Simulation summary

Task: estimate the DFT (r2SCAN) result for ScPtAlSi (Cmc2<sub>1</sub>).
Answer: mean interband ε″ (800–2500 nm) 22

Q: What does DFT (r2SCAN) give for Zr<sub>2</sub>IrAl<sub>3</sub> (P6<sub>3</sub>/mmc)?
A: The mean interband ε″ (800–2500 nm) is 28.

Task: estimate the DFT (r2SCAN) result for Pd<sub>5</sub>Pt<sub>6</sub>Sb (Immm).
Answer: mean interband ε″ (800–2500 nm) 60

Q: What does DFT (r2SCAN) give for Y<sub>2</sub>ScIrGa<sub>3</sub>Ge<sub>2</sub> (Amm2)?
A: The mean interband ε″ (800–2500 nm) is 12.

Q: What does r2SCAN+rVV10 give for Am<sub>2</sub>Bi (I4/mmm)?
A: The mean interband ε″ (800–2500 nm) is 21.

Q: What does DFT (r2SCAN) give for Y<sub>3</sub>Ni<sub>2</sub>In<sub>4</sub> (P-6)?
A: The mean interband ε″ (800–2500 nm) is 28.

Task: estimate the DFT (r2SCAN) result for NiPt<sub>3</sub>Si<sub>4</sub> (P2<sub>1</sub>/m).
Answer: mean interband ε″ (800–2500 nm) 18

Q: What does DFT (r2SCAN) give for NpCr<sub>2</sub>Si<sub>2</sub>C (P4/mmm)?
A: The mean interband ε″ (800–2500 nm) is 27.

Q: What does DFT (r2SCAN) give for Sr<sub>3</sub>PdPt<sub>8</sub> (R-3m)?
A: The mean interband ε″ (800–2500 nm) is 38.

Q: What does DFT (r2SCAN) give for Sc<sub>2</sub>GeP (Cmcm)?
A: The mean interband ε″ (800–2500 nm) is 15.

Q: What does DFT (r2SCAN) give for ZrRh<sub>5</sub>Ga<sub>4</sub> (P4/mmm)?
A: The mean interband ε″ (800–2500 nm) is 27.

Q: What does DFT (r2SCAN) give for Hf<sub>2</sub>NbBi (P4/mmm)?
A: The mean interband ε″ (800–2500 nm) is 28.

Task: estimate the DFT (r2SCAN) result for Pd<sub>5</sub>CuAu<sub>4</sub> (P4/mmm).
Answer: mean interband ε″ (800–2500 nm) 27

Q: What does DFT (r2SCAN) give for V<sub>4</sub>Cr<sub>5</sub>Al (P4/mmm)?
A: The mean interband ε″ (800–2500 nm) is 21.

Task: estimate the DFT (r2SCAN) result for Ti<sub>4</sub>FeCu (P4/mmm).
Answer: mean interband ε″ (800–2500 nm) 38

Q: What does r2SCAN+rVV10 give for CaYIn<sub>2</sub>Te<sub>4</sub> (P2/m)?
A: The mean interband ε″ (800–2500 nm) is 3.7.

Q: What does DFT (r2SCAN) give for Rh<sub>2</sub>SbTe<sub>3</sub> (Pm)?
A: The mean interband ε″ (800–2500 nm) is 11.

Task: estimate the DFT (r2SCAN) result for CaInSn (P2<sub>1</sub>/c).
Answer: mean interband ε″ (800–2500 nm) 22

Task: estimate the DFT (r2SCAN) result for CrMnFe<sub>2</sub> (P4mm).
Answer: mean interband ε″ (800–2500 nm) 44

Q: What does r2SCAN+rVV10 give for Sr2Ag3AuSb4 (P-4m2)?
A: The mean interband ε″ (800–2500 nm) is 13.

Q: What does DFT (r2SCAN) give for SrMgPt<sub>2</sub>Zn (I-4m2)?
A: The mean interband ε″ (800–2500 nm) is 26.

Q: What does r2SCAN+rVV10 give for LaSnSe (P4/nmm)?
A: The mean interband ε″ (800–2500 nm) is 6.8.

Task: estimate the DFT (r2SCAN) result for MgMo<sub>4</sub>Ir<sub>5</sub> (P4/mmm).
Answer: mean interband ε″ (800–2500 nm) 42

Task: estimate the DFT (r2SCAN) result for Cu2Au6In (C2/m).
Answer: mean interband ε″ (800–2500 nm) 33

Task: estimate the DFT (r2SCAN) result for CaZn3Si (Imma).
Answer: mean interband ε″ (800–2500 nm) 26

Task: estimate the DFT (r2SCAN) result for Au<sub>2</sub>Ge<sub>3</sub> (P6<sub>3</sub>/mmc).
Answer: mean interband ε″ (800–2500 nm) 62

Q: What does DFT (r2SCAN) give for La<sub>2</sub>YPt<sub>3</sub>Ge<sub>4</sub> (P-4m2)?
A: The mean interband ε″ (800–2500 nm) is 29.

Q: What does DFT (r2SCAN) give for PtAg<sub>3</sub>Au<sub>4</sub> (Immm)?
A: The mean interband ε″ (800–2500 nm) is 31.

Task: estimate the r2SCAN+U result for CoPdRh<sub>2</sub>O<sub>6</sub> (Cmmm).
Answer: mean interband ε″ (800–2500 nm) 10

Q: What does DFT (r2SCAN) give for Sc<sub>2</sub>BiS (R3m)?
A: The mean interband ε″ (800–2500 nm) is 17.

Q: What does DFT (r2SCAN) give for IrPdSb<sub>4</sub> (P2<sub>1</sub>/c)?
A: The mean interband ε″ (800–2500 nm) is 24.

Task: estimate the DFT (r2SCAN) result for Zr<sub>3</sub>InN (C2/m).
Answer: mean interband ε″ (800–2500 nm) 35